DFT results

We ran PBEsol+DMFT on TiNi5Sb (space group P4/mmm) and found that its electronic specific-heat coefficient γ is 10.038 mJ/(mol K²).

We ran PBEsol+DMFT on the (11-20) VInSe2 surface (space group P-6m2, hexagonal) (film 4.9 angstroms in thickness) and found that its electronic specific-heat coefficient γ is 4.000 mJ/(mol K²).

When Ag2V3TiTa6 (space group I4mm, tetragonal) is calculated with PBEsol+DMFT, the electronic specific-heat coefficient γ is 41.12 mJ/(mol K²).

We ran PBEsol+DMFT on Co4ScSb2 (space group P42/mnm, tetragonal) and found that its electronic specific-heat coefficient γ is 56.889 mJ/(mol K²).

When CoLaSi2 (space group Cmcm, orthorhombic) is calculated with PBEsol+DMFT, the electronic specific-heat coefficient γ is 5.904 mJ/(mol K²).

We ran PBEsol+DMFT on the (110) PtRh surface (space group P4/nmm, tetragonal) (film 7.7 angstroms in thickness) and found that its electronic specific-heat coefficient γ is 9.938 mJ/(mol K²).

We ran PBEsol+DMFT on CoPt2Nb (space group P4/mmm, tetragonal) and found that its electronic specific-heat coefficient γ is 3.220 mJ/(mol K²).

We ran PBEsol+DMFT on RuTaGe (space group P-6m2, hexagonal) and found that its electronic specific-heat coefficient γ is 3.372 mJ/(mol K²).

When Cu3Au-type Ni3Pt (under uniaxial strain of +3% in the [110] direction, other dimensions fixed) is calculated with PBEsol+DMFT, the electronic specific-heat coefficient γ is 42.96 mJ/(mol K²).

When PtNi5 (space group P-6m2) (+1.5% biaxial strain in the (0001) plane, other dimensions held) is calculated with PBEsol+DMFT, the electronic specific-heat coefficient γ is 159.48 mJ/(mol K²).

When FeNbGe (space group Pnma, orthorhombic) is calculated with PBEsol+DMFT, the electronic specific-heat coefficient γ is 8.841 mJ/(mol K²).

We ran PBEsol+DMFT on CuNiLa2Si4 (space group Amm2, orthorhombic) (+1.2% isotropic strain within the (001) plane) and found that its electronic specific-heat coefficient γ is 5.168 mJ/(mol K²).